Computed values

With DFT-r2SCAN, we obtain for CeBiNpN₂ [I4mm, No. 107] a unit cell volume of 212.1 Å³ and a number of atoms in the cell of 10.